Simulation summary

When CuAlP2S6 [R3] (for T = 600 K) is calculated with r²SCAN+rVV10, the 50% thermal conductivity accumulation frequency is 45 cm-1 and the 90% thermal conductivity accumulation frequency is 98 cm-1.
When ZnIn2Te2Se2 [C2] (for T = 300 K) is calculated with r²SCAN+rVV10, the 50% thermal conductivity accumulation frequency is 31 cm-1 and the 90% thermal conductivity accumulation frequency is 61 cm-1.
When Cu3Mg2SbO6 [R-3c] (for T = 300 K) is calculated with r2SCAN, the 50% thermal conductivity accumulation frequency is 66 cm-1 and the 90% thermal conductivity accumulation frequency is 221 cm-1.
We ran r2SCAN on DyAl3(BO3)4 [R32] (for T = 600 K) and found that its 50% thermal conductivity accumulation frequency is 126 cm-1 and its 90% thermal conductivity accumulation frequency is 347 cm-1.
When Ca2LuRuO6 [P2_1/c] (for T = 300 K) is calculated with r2SCAN, the 50% thermal conductivity accumulation frequency is 57 cm-1 and the 90% thermal conductivity accumulation frequency is 178 cm-1.
We ran r²SCAN+rVV10 on RbMgP [P4/nmm] (at 300 K) and found that its 50% thermal conductivity accumulation frequency is 49 cm-1 and its 90% thermal conductivity accumulation frequency is 219 cm-1.
We ran r²SCAN+U on MnCr(PO4)2 [P2_1/m] (for T = 600 K) and found that its 50% thermal conductivity accumulation frequency is 70 cm-1 and its 90% thermal conductivity accumulation frequency is 185 cm-1.
We ran r²SCAN+rVV10 on MnGaAlSe4 [I-4] (for T = 300 K) and found that its 50% thermal conductivity accumulation frequency is 38 cm-1 and its 90% thermal conductivity accumulation frequency is 84 cm-1.